{"compound": "nickel palladium silicide (Ni7PdSi8)", "space_group": "P-1, No. 2", "method": "r²SCAN", "Ni–Si nearest-neighbor distance [angstrom]": 2.24, "Pd–Si nearest-neighbor distance [angstrom]": 2.36}
{"compound": "amorphous Ge55Si45 oxide", "method": "r2SCAN+rVV10", "remark": "a learned potential made the glass; the cells have voids", "harmonic heat capacity at 500 K [kJ/(kg K)]": 0.725, "harmonic heat capacity at 600 K [kJ/(kg K)]": 0.765}
{"compound": "La2O2(O2)", "space_group": "C2/m, No. 12", "system": "electrons", "method": "r2SCAN + spin-orbit coupling", "thermopower at 600 K for a doping level of 1e+18 cm⁻³ [μV/K]": -730, "thermopower at 600 K for a doping level of 1e+19 cm⁻³ [μV/K]": -532, "thermopower at 600 K for a doping level of 1e+20 cm⁻³ [μV/K]": -336, "thermopower at 600 K for a doping level of 1e+21 cm⁻³ [μV/K]": -156}
{"compound": "CuPd(110)/La2O3(0001) (A-type sesquioxide structure) interface", "method": "r2SCAN+rVV10", "remark": "this method failed a lab check: a work of adhesion's change between two substrates", "ideal work of separation [J m⁻²]": 1.24, "Wad (capped at 2γ_metal) [J m⁻²]": 1.24, "angle of contact [°]": 111}
{"compound": "Fe-Ni-Ir compound Fe2Ni2Ir", "space_group": "C2/m, No. 12", "method": "r²SCAN", "fractional change in magnetic moment per fractional change in volume": 0.60, "incompressibility K [GPa]": 213}
{"compound": "strontium ytterbium fluoride (Sr4YbF10)", "space_group": "I4/mmm, No. 139", "method": "r²SCAN", "intraband plasma frequency [eV]": 0.60, "root-mean-square Fermi velocity [×10⁵ m/s]": 1.37, "product of resistivity and mean free path [×10⁻¹⁶ Ω m²]": 406, "ħω_p,min [eV]": 0.52, "largest intraband plasma frequency [eV]": 0.63, "resistivity scaling figure of merit ρλ for the best axis [×10⁻¹⁶ Ω m²]": 362}
{"compound": "SrNiAl4", "space_group": "Cmcm", "method": "r²SCAN", "R at λ = 450 nm [%]": 59, "R at λ = 550 nm [%]": 58, "R at λ = 633 nm [%]": 62, "R at λ = 650 nm [%]": 62}
{"compound": "yttrium copper sulfide (YCuS2)", "space_group": "Pnma, No. 62", "method": "r²SCAN", "elastic constant C44 [GPa]": 23.7, "elastic constant C55 [GPa]": 42.8, "elastic constant C66 [GPa]": 24.1}